DFT results

Q: What does r²SCAN give for Sr2ScSbO6 (space group P21/c, No. 14)?
A: The phonon entropy S_ph(50 K) is 14 J/(mol K), the phonon entropy S_ph(100 K) is 55 J/(mol K), the phonon entropy S_ph(200 K) is 143 J/(mol K), the phonon entropy S_ph(298 K) is 215 J/(mol K), the phonon entropy S_ph(600 K) is 368 J/(mol K) and the phonon entropy S_ph(1000 K) is 491 J/(mol K).